Q: What does HSE06 + spin-orbit coupling give for Ag₂HgSiS₄ (space group Pmn2₁)?
A: The undoped conductivity over relaxation time (900 K) is 0.00017 ×10¹⁸ per Ω m s.

Task: estimate the r2SCAN + spin-orbit coupling result for NbP (space group I41md) (remark: The undoped crystal's own electrons and holes change the coefficient by 10 μV/K or more up to 10²⁰ per cm³ at 300 K, up to 10²⁰ at 600 K and up to 10²¹ at 900 K, and the second set's often at heavier doping and lower temperature too. Those values, of which some even have their sign reversed, hang on the overlap, and on giving electrons and holes the same relaxation time. r2SCAN can close a real gap. HSE06 gives these bands no gap).
Answer: undoped conductivity over relaxation time (300 K) 28 ×10¹⁸ per Ω m s, undoped conductivity over relaxation time (600 K) 42 ×10¹⁸ per Ω m s and undoped conductivity over relaxation time (900 K) 58 ×10¹⁸ per Ω m s